tetragonal KAg₂PTe₄ [I4̄2m] was studied in DFT (r2SCAN), where its unit cell volume equals 518.8 Å³ and its number of formula units Z equals 2. Within r2SCAN+rVV10, RbTiCl3 [P63/mmc] is found to have a unit cell volume of 254.3 Å³, a number of atoms in the cell of 10 and a volume per atom of 25.43 Å³. tetragonal Ti-Ru-Ir compound TiRuIr₂ [P4/mmm] was studied in MACE-MPA-0 (machine-learned potential), where its unit cell volume (Z = 1) equals 58.11 Å³ and its volume per atom equals 14.53 Å³. Within DFT (r2SCAN), orthorhombic Ce₃Pd₄Si₄ (cerium palladium silicide) [Immm] is found to have a cell volume (22 atoms) of 435.6 Å³. Within SevenNet-0+D3(BJ) (machine-learned potential), trigonal RbPdO₆Br [P312] is found to have a cell volume V of 144.7 Å³, a number of atoms in the cell of 9 and a volume per atom of 16.08 Å³. tetragonal Nb-Fe-Rh compound Nb₃FeRh₂ [P4/mmm] was studied in DFT-PBEsol, where its cell volume V (Z = 1) equals 88.90 Å³. Within DFT (r2SCAN), orthorhombic Pd-Au-Zn compound Pd₅Au₆Zn [Cmmm] is found to have a volume of the conventional unit cell (24 atoms) of 385.2 Å³. NiAs-type iron monoantimonide was studied in DFT (r2SCAN), where its unit cell volume equals 73.88 Å³ and its number of atoms in the cell equals 4. Within DFT (r2SCAN), antifluorite rubidium telluride is found to have a unit-cell volume (Z = 4) of 626.9 Å³. tetragonal TiSi₂O₆ [P4₂/mnm] was studied in DFT (r2SCAN), where its volume of the conventional unit cell equals 155.5 Å³, its number of formula units Z equals 2 and its volume per atom equals 8.640 Å³. Within PET-OMAD-S (machine-learned potential), Ta2CN [P-6m2] is found to have a conventional cell volume (Z = 1) of 43.84 Å³. Within PET-MAD-S 1.6 (machine-learned potential), monoclinic Ti-Mg-Cd compound Ti₈MgCd₃ [C2/m] is found to have a unit cell volume (24 atoms) of 437.8 Å³ and a volume per atom of 18.24 Å³. monoclinic HfTiO₄ (hafnium titanate) [C2/m] was studied in MACE-MPA-0 (machine-learned potential), where its unit cell volume (24 atoms) equals 325.3 Å³. Within PET-MAD-S 1.6 (machine-learned potential), tetragonal KGaSe₂ (potassium gallium selenide) [I4̄2d] is found to have a unit-cell volume of 461.8 Å³, a number of atoms in the cell of 16 and a volume per atom of 28.86 Å³. wurtz-kesterite Ag₂ZnSiS₄ was studied in DFT (r2SCAN), where its unit-cell volume (16 atoms) equals 333.6 Å³. Within DFT (r2SCAN), Ba3Ti2S7 [I4/mmm] is found to have a unit-cell volume of 582.9 Å³ and a number of atoms in the cell of 24. Within DFT (r2SCAN), Cu2InAlS4 [I-4] is found to have a volume of the conventional unit cell of 315.8 Å³ and a number of formula units Z of 2. cubic ScNi₃B (scandium nickel boride) [Pm3̄m] was studied in DFT (r2SCAN), where its volume of the conventional unit cell equals 58.40 Å³ and its number of formula units Z equals 1. Mg3Ga4 [Immm] was studied in DFT (r2SCAN), where its cell volume (Z = 2) equals 258.0 Å³. triclinic Zn₃Cd₃S₄Se₂ [P1] was studied in PET-OMat-S (machine-learned potential), where its unit-cell volume equals 290.8 Å³, its number of atoms in the cell equals 12 and its volume per atom equals 24.24 Å³. Within PBEsol+D3, cubic LiZnP (lithium zinc phosphide) [F4̄3m] is found to have a cell volume (Z = 4) of 178.5 Å³ and a volume per atom of 14.88 Å³. orthorhombic CuCrTiTe₄ (copper chromium titanium telluride) [Ima2] was studied in DFT-PBEsol, where its unit cell volume equals 683.6 Å³ and its number of formula units Z equals 4. trigonal Sr₃SeTe₂ [P3̄m1] was studied in WC, where its unit cell volume equals 204.7 Å³ and its number of atoms in the cell equals 6. Within PET-OMat-S (machine-learned potential), orthorhombic TiNbC₂ (titanium niobium carbide) [Imma] is found to have a unit-cell volume of 346.9 Å³, a number of formula units Z of 8 and a volume per atom of 10.84 Å³. Within DFT-PBE, AlN (aluminum nitride) is found to have a unit-cell volume of 42.82 Å³, a number of formula units Z of 2 and a volume per atom of 10.71 Å³. Within DFT (r2SCAN), monoclinic BaSi₄O₉ [C2] is found to have a conventional cell volume (28 atoms) of 318.1 Å³. Within DFT-PBEsol, rhombohedral EuOCl (europium oxychloride) [R3̄m] is found to have a unit cell volume (hexagonal axes, Z = 6) of 370.5 Å³. Within DFT-PBE, trigonal GeSiC₂ [P3m1] is found to have a volume of the unit cell of 90.66 Å³ and a number of formula units Z of 2. Within PET-OMAD-S (machine-learned potential), rhombohedral Sb [R-3m] is found to have a unit cell volume (hexagonal axes, 6 atoms) of 178.6 Å³. Within DFT (r2SCAN), monoclinic RhGe₂ (rhodium germanide) [C2/m] is found to have a unit-cell volume of 194.8 Å³ and a number of atoms in the cell of 12. Within DFT (r2SCAN), LaAu4In2 [I4/mmm] is found to have a unit cell volume of 296.6 Å³ and a number of atoms in the cell of 14. hexagonal Ag-Sn compound AgSn [P6₃/mmc] was studied in DFT (r2SCAN), where its unit cell volume equals 92.54 Å³ and its number of atoms in the cell equals 4.